DFT results

Compound; Symmetry; System; Theory; Remark; Result
Al2As2In3Sb3; R3m; -; SCAN; -; computed band gap 0.00 eV
AgCl3Na2(110) slab; I4/mmm; 11.1 Å film; N12-SX; -; surface ionization energy 6.08 eV
B3 beryllium monosulfide; -; temperature: 300; DFT-r2SCAN; -; "lattice thermal conductivity along c at 300 K by the Boltzmann equation in r2SCAN 150.06 W/(m K); rise in the lattice thermal conductivity in r2SCAN at 300 K with one isotope of each element 8.4 %"
CsNaOsO4; I-4; -1% biaxial strain in the (100) plane; AM05; -; volume 23.7 Å³/atom
Ba2O6PbTi; Fm-3m; +2% biaxial strain in the (001) plane; DFT-PBEsol; doubtful; electron effective mass 0.36 m_e
Hf5InRh6; Immm; -; DFT-r2SCAN; -; "absorption of a small sphere in water (400 to 700 nm) 15 μm²/μm³; absorption of a small sphere in water (700 to 1350 nm) 7.0 μm²/μm³"
Pb4SSeTe2; C2/m; -; DFT-PBEsol; -; lowest optical phonon at the zone centre (negative if imaginary) 37.72 cm⁻¹
Fe2RhSc8; C2/m; -; DFT-r2SCAN; -; "nearest neighbours (Sc–Rh) 2.53 Å; nearest neighbours (Sc–Fe) 2.61 Å"
KCuZrS3; Cmcm; electrons; HSE06 with spin–orbit coupling; -; "Seebeck coefficient at 600 K (doping 1e+18 per cm³) -689 μV/K; Seebeck coefficient at 600 K (doping 1e+19 per cm³) -491 μV/K; Seebeck coefficient at 600 K (doping 1e+20 per cm³) -294 μV/K; Seebeck coefficient at 600 K (doping 1e+21 per cm³) -104 μV/K"
Pd4TiZr; Cmcm; -; DFT-r2SCAN; -; "quadrupole coupling size (Ti) 11.7 MHz; highest NQR line (Ti) 2.48 MHz"
FeSe2V; P-4m2; -; r2SCAN+rVV10; without LO-TO splitting; highest zone-center phonon 342 cm-1
C19H14NP; P-1; -; r2SCAN+rVV10; -; "elastic constant (C44) 4.4 GPa; elastic constant (C55) 5.5 GPa; elastic constant (C66) 3.6 GPa; elastic constant (C14) 2.2 GPa; elastic constant (C15) -1.5 GPa; elastic constant (C16) -1.7 GPa"
Hf3Zn; Pm-3m; -; DFT-r2SCAN; without LO-TO splitting; highest zone-center phonon 154 cm-1
CuAl2-type Ta2Ni; I4/mcm; -; HSEsol; -; density of states within about 0.2 eV of the Fermi level 0.684 states/eV per atom
HfTiZn; I4mm; -; DFT-r2SCAN; -; "plasma frequency 3.92 eV; rms Fermi velocity 3.54 ×10⁵ m/s; resistivity times mean free path 12.1 ×10⁻¹⁶ Ω m²; lowest plasma frequency 3.16 eV; highest plasma frequency 4.25 eV; resistivity times mean free path along best axis 10.3 ×10⁻¹⁶ Ω m²"
calcium ferrite-type strontium scandate(100) slab; -; -; DFT-r2SCAN; -; surface ionization energy 3.51 eV
NaO3Pu; Pnma; -; r2SCAN+U; -; "nearest neighbours (Pu–O) 2.09 Å; nearest neighbours (Na–O) 2.38 Å"
CdS2Zn; I-4m2; Al_Zn defect, 1 in 8; AM05; -; "computed widest gap near the Fermi level 1.468 eV; computed gap between filled and empty levels 0.000 eV"
RuY2Zn; P4/mmm; -; DFT-r2SCAN; -; "electrons per atom (filled shells, Y 4d) 2.3; band centre from the Fermi level (filled shells, Y 4d) -1.83 eV; electrons per atom (filled shells, Ru 4d) 7.5; band centre from the Fermi level (filled shells, Ru 4d) -1.60 eV; electrons per atom (filled shells, Zn 3d) 9.9; band centre from the Fermi level (filled shells, Zn 3d) -7.38 eV"
Br2Cs2I4Pa; C2/m; -; r2SCAN+rVV10; -; magnetic moment 0.00 μB/atom
As5C8Hf12; P-6m2; -; DFT-r2SCAN; -; bulk modulus 190 GPa
Ir(111) on Ni2B(101) (CuAl2 structure); -; -; r2SCAN+rVV10; -; "work of separation 4.82 J/m²; work of adhesion (at most twice the metal's surface energy) 4.82 J/m²; contact angle 49 degrees; spacing 1.65 Å"
Rb3Te4Tl; Immm; -; DFT-HSE06; -; computed band gap 0.58 eV
FeO12P3Sr2; C2/c; -; r2SCAN+U; -; "energy above hull 133 meV/atom; density 3.71 g/cm³"